| Compound | Symmetry | Case | observed | Method | Remark | Result |
|---|---|---|---|---|---|---|
| TiVO4 | Pm | - | - | r2SCAN+U | - | elastic constant C44 36.3 GPa; elastic constant C55 71.3 GPa; elastic constant C66 62.6 GPa; elastic constant C15 -1.9 GPa; elastic constant C25 -3.4 GPa; elastic constant C35 -10.4 GPa |
| W3Co3N | Fd-3m | - | - | r2SCAN | - | E_form -0.06 eV per atom |
| hexagonal Ba2Ag2AsP | P-6m2 | - | - | r2SCAN | - | mh* (harmonic average over directions) 0.100 m₀ |
| HfTi2Ni4Sb4 | I-42m | electrons | - | r2SCAN with spin–orbit coupling | The undoped crystal's own electrons and holes change the coefficient by 10 μV/K or more up to 10¹⁸ per cm³ at 600 K and up to 10¹⁹ at 900 K, and the second set's often at heavier doping and lower temperature too. Those values hang on the gap, and on giving electrons and holes the same relaxation time. HSE06 gives these bands a gap of 0.88 eV | thermoelectric power at 900 K and a carrier density of 1e+18 cm⁻³ -148 uV/K; thermoelectric power at 900 K and a carrier density of 1e+19 cm⁻³ -375 uV/K; thermoelectric power at 900 K and a carrier density of 1e+20 cm⁻³ -346 uV/K; thermoelectric power at 900 K and a carrier density of 1e+21 cm⁻³ -163 uV/K |
| tetragonal MgMnRh4Ga2(001) slab | P4/mmm | top layer half a layer of MgGa, then 2 Rh | - | r2SCAN | - | mean in-plane tensile surface stress 2.2 N/m |
| orthorhombic ReMn2B(112) slab | Cmcm | - | - | r2SCAN | - | WF 4.57 eV |
| monoclinic RbBeTiTe3 | P21/m | - | - | r2SCAN+rVV10 | - | current spin polarization 100 % |
| beta-SiC | - | - | thermal conductivity 4.9 W/(cm K) (β) | PBEsol | - | mean phonon thermal conductivity κph at a temperature of 300 K 476.6 W/mK; κl,avg (300 K, no isotope scattering) 556.1 W/mK |